* rhombohedral Pd2Te3 (space group R-3c, rhombohedral): DFT (r2SCAN) mean atomic volume 25 Å3/atom
* rhombohedral MgB (space group R-3m, rhombohedral): DFT (r2SCAN) bulk modulus 96 GPa
* P63/mmc CuScO2(11-22) on Cmc21 Sr2Nb2O7(010): r²SCAN+rVV10 with HSE06 band edges ΔE_v (CuScO2 relative to Sr2Nb2O7) 2.75 eV, ΔE_c (CuScO2 relative to Sr2Nb2O7) 2.35 eV
* cubic TiPtCu4 (space group F-43m, cubic): DFT (r2SCAN) DOS(E_F) (with SOC) 0.20 per eV per atom, binding energy per atom relative to free atoms (SOC included) 4.53 eV atom⁻¹
* CaY3 (space group P-6m2), Hf substituting for Y (next to 12 Y), 1 in 27: DFT-PBEsol density of electronic states g(E) within roughly 0.4 eV on either side of the Fermi level 1.603 states/eV per atom
* AcPdGa (space group P-6m2): DFT (r2SCAN) Ac 6d projected DOS at the Fermi level (states/eV per Ac atom) 0.61, Ac 5f projected DOS at the Fermi level (states/eV per Ac atom) 0.13, Pd 4d projected DOS at the Fermi level (states/eV per Pd atom) 0.21, Ga 4s projected DOS at the Fermi level (states/eV per Ga atom) 0.044, Ga 4p projected DOS at the Fermi level (states/eV per Ga atom) 0.90
* monoclinic Mg2CdSe3 (space group Cc, monoclinic), Cd monovacancy: r²SCAN+rVV10 with HSE06 band edges no-phonon line energy for electron trapping by the defect in charge state -1 1.07 eV, lattice relaxation energy for electron capture by the -1 charge state 0.53 eV, average phonon energy for electron capture in charge state -1 24 meV, lower limit of the Huang-Rhys parameter for electron capture at q = -1 21.9, classical barrier for nonradiative electron capture in the -1 charge state 0.14 eV, E_em (radiative e⁻ capture, initial charge -1) 0.54 eV
* HfZrO4 (space group Pc), Ga on Hf's site next to interstitial H, an ordered alloy: PBE0 complex binding energy ((Ga_{Hf}–H_{i})^+ from Ga_{Hf}^0 + H_{i}^+, > 0 is attractive) 0.28 eV, complex binding energy ((Ga_{Hf}–H_{i})^0 from Ga_{Hf}^- + H_{i}^+, > 0 is attractive) 0.59 eV, complex binding energy ((Ga_{Hf}–H_{i})^2- from Ga_{Hf}^- + H_{i}^-, > 0 is attractive) -0.01 eV